DFT results

Crystal  Space group  Case  observed  Functional  Remark  Result
CaS2Y  R-3m  -  -  PET-OMat-S (machine-learned potential)  -  Voigt–Reuss–Hill shear modulus 45.55 GPa; polycrystalline Young's modulus (Hill) 112.7 GPa; elastic tensor component C11 129.0 GPa; elastic tensor component C12 35.70 GPa; elastic tensor component C13 49.31 GPa; elastic tensor component C33 114.8 GPa
Co3Cu2Ni2  C2/m  -  -  MACE-MPA-0 (machine-learned potential)  -  Voigt–Reuss–Hill shear modulus 87.72 GPa; polycrystalline Young's modulus (Hill) 226.8 GPa; Hill-averaged Poisson ratio 0.293; polycrystalline longitudinal sound velocity 5.804 km s⁻¹; polycrystalline transverse sound velocity 3.142 km s⁻¹; θ_D^el 465.9 K
seifertite (O2Si)  Pbcn  -  O2Si (amorphous): Poisson's ratio = 0.17, transverse speed of sound = 3764 m/s, or 3.764 km/s (293 K); O2Si (amorphous, fused quartz): longitudinal speed of sound = 5968 m/s; O2Si (amorphous, fused silica): shear modulus = 31.4 GPa, Young's modulus = 69 GPa (fiber)  r2SCAN  -  Voigt–Reuss–Hill shear modulus 237.1 GPa; polycrystalline Young's modulus (Hill) 573.7 GPa; Hill-averaged Poisson ratio 0.210; polycrystalline longitudinal sound velocity 12.19 km s⁻¹; polycrystalline transverse sound velocity 7.386 km s⁻¹
PtAs  P-3m1  -  -  PET-OMat-S (machine-learned potential)  -  Voigt–Reuss–Hill shear modulus 29.14 GPa; polycrystalline Young's modulus (Hill) 80.72 GPa; elastic tensor component C11 172.1 GPa; elastic tensor component C12 116.5 GPa; elastic tensor component C13 82.64 GPa; elastic tensor component C33 153.7 GPa
CoNiPt2  P-6m2  -  -  EAM (force field)  -  Voigt–Reuss–Hill shear modulus 56.40 GPa; polycrystalline Young's modulus (Hill) 156.4 GPa; elastic tensor component C11 318.0 GPa; elastic tensor component C12 213.2 GPa; elastic tensor component C13 178.4 GPa; elastic tensor component C33 304.1 GPa
BaVI4  P2/m  -  -  BEEF-vdW  -  Voigt–Reuss–Hill shear modulus 5.37 GPa; polycrystalline Young's modulus (Hill) 13.71 GPa; largest single-site spin moment (m_max) 2.704 μ_B; Hill-averaged Poisson ratio 0.278
HfS3SeSn  Pm  -  -  vdW-DF2  doubtful: this method may have relaxed the cell to another structure than the given one  Voigt–Reuss–Hill shear modulus 11.94 GPa; polycrystalline Young's modulus (Hill) 30.36 GPa
Pb4SSe2Te  Cccm  -  -  PET-MAD-S 1.6 (machine-learned potential)  -  Voigt–Reuss–Hill shear modulus 21.83 GPa; polycrystalline Young's modulus (Hill) 56.60 GPa; highest phonon frequency at q = 0 for the cell used in the calculation 161.7 1/cm; energy difference ΔE with respect to the I-4m2 ordered configuration -7.963 meV atom⁻¹; Hill-averaged Poisson ratio 0.297; polycrystalline longitudinal sound velocity 3.101 km s⁻¹
B4VZr  Immm  -  -  PET-OMat-S (machine-learned potential)  -  Voigt–Reuss–Hill shear modulus 212.4 GPa; polycrystalline Young's modulus (Hill) 494.0 GPa; Hill-averaged Poisson ratio 0.163; polycrystalline longitudinal sound velocity 9.709 km s⁻¹; polycrystalline transverse sound velocity 6.161 km s⁻¹; θ_D^el 963.7 K
Cd3STe3Zn  R3m  -  -  Stillinger-Weber (force field)  -  Voigt–Reuss–Hill shear modulus 22.99 GPa; polycrystalline Young's modulus (Hill) 59.58 GPa; elastic tensor component C11 82.34 GPa; elastic tensor component C12 33.61 GPa; elastic tensor component C13 30.56 GPa; elastic tensor component C33 83.95 GPa
MnO6PbW  P312  at the lattice parameters of BaMnWO6  -  PBEsol  -  Voigt–Reuss–Hill shear modulus 36.46 GPa; polycrystalline Young's modulus (Hill) 94.60 GPa; elastic tensor component C11 187.0 GPa; elastic tensor component C12 79.72 GPa; elastic tensor component C13 34.48 GPa; elastic tensor component C33 91.84 GPa
β-N4Sn3  -  -  N4Sn3 (γ, spinel, Fd-3m): shear modulus = 64 GPa (nanoindentation)  PBEsol  -  Voigt–Reuss–Hill shear modulus 32.10 GPa; polycrystalline Young's modulus (Hill) 88.01 GPa; elastic tensor component C11 142.8 GPa; elastic tensor component C12 106.3 GPa; elastic tensor component C13 69.83 GPa; elastic tensor component C33 256.6 GPa
F3K3O3W  R3  -  -  CHGNet 0.3.0 (machine-learned potential)  -  Voigt–Reuss–Hill shear modulus 10.59 GPa; polycrystalline Young's modulus (Hill) 27.73 GPa; elastic tensor component C11 46.92 GPa; elastic tensor component C12 23.59 GPa; elastic tensor component C13 18.98 GPa; elastic tensor component C33 22.70 GPa
Fe7Ir  P4/mmm  -  -  PET-OMat-S (machine-learned potential)  -  Voigt–Reuss–Hill shear modulus 84.67 GPa; polycrystalline Young's modulus (Hill) 213.0 GPa; elastic tensor component C11 269.6 GPa; elastic tensor component C12 57.39 GPa; elastic tensor component C13 107.6 GPa; elastic tensor component C33 237.0 GPa
Cd4S3Te2Zn  P1  -  -  Stillinger-Weber (force field)  -  Voigt–Reuss–Hill shear modulus 29.76 GPa; polycrystalline Young's modulus (Hill) 76.10 GPa; highest phonon frequency at q = 0 for the cell used in the calculation 410.1 1/cm; alloy formation enthalpy from the C2 parent compounds Zn5S3Te2 and Cd5S3Te2 11.44 meV atom⁻¹; Hill-averaged Poisson ratio 0.278; polycrystalline longitudinal sound velocity 4.269 km s⁻¹
Ga2SrYZn2  P-3m1  -  -  SevenNet-l3i5 (machine-learned potential)  -  Voigt–Reuss–Hill shear modulus 21.52 GPa; polycrystalline Young's modulus (Hill) 56.34 GPa; elastic tensor component C11 101.2 GPa; elastic tensor component C12 42.34 GPa; elastic tensor component C13 35.52 GPa; elastic tensor component C33 48.93 GPa
CsKLiTe4V  I-4  -  -  PET-MAD-S 1.6+D3(BJ) (machine-learned potential)  -  Voigt–Reuss–Hill shear modulus 6.41 GPa; polycrystalline Young's modulus (Hill) 16.96 GPa; elastic tensor component C11 33.71 GPa; elastic tensor component C12 11.26 GPa; elastic tensor component C13 8.77 GPa; elastic tensor component C33 21.89 GPa
GaLaOSe2  Pbcm  -  -  PBEsol  -  Voigt–Reuss–Hill shear modulus 38.64 GPa; polycrystalline Young's modulus (Hill) 99.05 GPa; highest phonon frequency at q = 0 for the cell used in the calculation 647.4 1/cm; Hill-averaged Poisson ratio 0.282; polycrystalline longitudinal sound velocity 4.443 km s⁻¹; polycrystalline transverse sound velocity 2.449 km s⁻¹
SrSn3Se4  Pm-3m  -  -  PET-OMAD-S (machine-learned potential)  -  Voigt–Reuss–Hill shear modulus 22.86 GPa; polycrystalline Young's modulus (Hill) 58.74 GPa; highest phonon frequency at q = 0 for the cell used in the calculation 176.9 1/cm; alloy formation enthalpy from the Fm-3m parent compounds SnSe and SrSe 2.794 meV atom⁻¹; Hill-averaged Poisson ratio 0.285; polycrystalline longitudinal sound velocity 3.625 km s⁻¹
AuCuPd  I4mm  -  -  EAM (force field)  doubtful: it relaxed to a cell whose proportions differ from the given one's by over 8%  Voigt–Reuss–Hill shear modulus 38.69 GPa; polycrystalline Young's modulus (Hill) 107.0 GPa; elastic tensor component C11 214.0 GPa; elastic tensor component C12 108.9 GPa; elastic tensor component C13 141.1 GPa; elastic tensor component C33 163.2 GPa
HfN2NbZr  R3m  -  -  PET-OMAD-S (machine-learned potential)  -  Voigt–Reuss–Hill shear modulus 101.3 GPa; polycrystalline Young's modulus (Hill) 262.3 GPa; elastic tensor component C11 366.6 GPa; elastic tensor component C12 114.8 GPa; elastic tensor component C13 148.6 GPa; elastic tensor component C33 356.7 GPa
AlInO6Sc2  P21/c  -  -  SevenNet-0+D3(BJ) (machine-learned potential)  -  Voigt–Reuss–Hill shear modulus 82.80 GPa; polycrystalline Young's modulus (Hill) 214.8 GPa; highest phonon frequency at q = 0 for the cell used in the calculation 690.6 1/cm; Hill-averaged Poisson ratio 0.297; polycrystalline longitudinal sound velocity 7.495 km s⁻¹; polycrystalline transverse sound velocity 4.028 km s⁻¹
Al3Si2Y3Zn  P-62m  -  -  PET-OMat-S (machine-learned potential)  -  Voigt–Reuss–Hill shear modulus 46.28 GPa; polycrystalline Young's modulus (Hill) 117.4 GPa; elastic tensor component C11 130.4 GPa; elastic tensor component C12 66.43 GPa; elastic tensor component C13 55.92 GPa; elastic tensor component C33 144.3 GPa
PdAuBi4  P21/c  -  -  PET-OMat-S (machine-learned potential)  -  Voigt–Reuss–Hill shear modulus 14.51 GPa; polycrystalline Young's modulus (Hill) 40.59 GPa; Hill-averaged Poisson ratio 0.399; polycrystalline longitudinal sound velocity 2.752 km s⁻¹; polycrystalline transverse sound velocity 1.128 km s⁻¹; θ_D^el 125.7 K